PBEsol run on ZrHfCu [P4/mmm] finished: unit cell volume (Z = 2) = 110.1 Å³
PET-OMat-S (machine-learned potential) run on hexagonal BaCu₂ [P6/mmm] finished: volume of the unit cell (Z = 1) = 74.27 Å³
r2SCAN run on TaAgCu [P4/nmm] finished: unit-cell volume (6 atoms) = 94.44 Å³
MACE-MPA-0 (machine-learned potential) run on Sc2TaC2 [C2/c] finished: unit cell volume = 289.2 Å³, number of atoms in the cell = 20